tetragonal Mn₂Cd₃SeTe₄ [#119], keeping the Cd₃Zn₂SeTe₄ lattice; PBEsol (remark: without LO-TO splitting); ω_max(Γ): 216 1/cm
alpha-AuTi, +1.6% strain applied along the [001] axis; HISS (remark: without LO-TO splitting); ω_max(Γ): 325 1/cm
monoclinic Ca₃SeO₁₀Te₂ [#4]; r²SCAN (remark: without LO-TO splitting); ω_max(Γ): 881 1/cm
trigonal ordered Hf₀.₅Zr₀.₅Se₁.₅Te₀.₅ [#156], -2.25% strain applied along the [11̄00] axis; rev-vdW-DF2 (remark: without LO-TO splitting); ω_max(Γ): 252 1/cm
monoclinic Cu₄AgSn intermetallic [#5]; PBEsol (remark: without LO-TO splitting); ω_max(Γ): 219 1/cm
trigonal Ga₃In₃P₄Sb₂ [#156], keeping the In₃Ga₃As₄Sb₂ lattice; PET-MAD-S 1.6 (machine-learned potential) (remark: without LO-TO splitting); ω_max(Γ): 333 1/cm
AgCuIn2S4 [I-4]; r²SCAN (remark: without LO-TO splitting); ω_max(Γ): 319 1/cm
YTlSSe [P-6m2]; LDA (remark: without LO-TO splitting); ω_max(Γ): 288 1/cm
K2CuTaSe4 [Fddd]; r2SCAN+rVV10 (remark: without LO-TO splitting); ω_max(Γ): 295 1/cm
orthorhombic La₄AsP₂N [#63]; r2SCAN+rVV10 (remark: has imaginary modes; without LO-TO splitting); ω_max(Γ): 466 1/cm
BaCaNi [P21/m], +1% uniaxial strain along [100]; SevenNet-0 (machine-learned potential) (remark: doubtful: it relaxed to a cell whose proportions differ from the given one's by over 8%; without LO-TO splitting); ω_max(Γ): 178 1/cm
orthorhombic barium strontium tantalum oxide (BaSrTa₂O₇) [#71]; r²SCAN (remark: without LO-TO splitting); ω_max(Γ): 864 1/cm
monoclinic SbO₅As [#15]; r²SCAN (remark: without LO-TO splitting); ω_max(Γ): 938 1/cm
orthorhombic La₃Pd intermetallic [#62]; PBEsol (remark: without LO-TO splitting); ω_max(Γ): 124 1/cm
cubic iron silicide (FeSi₆₄) [#215]; r²SCAN (remark: without LO-TO splitting); ω_max(Γ): 515 1/cm
tetragonal ZnAgCuGeS₄ [#82], sheared by +1.12% between the [110] and [001] axes; r²SCAN (remark: without LO-TO splitting); ω_max(Γ): 366 1/cm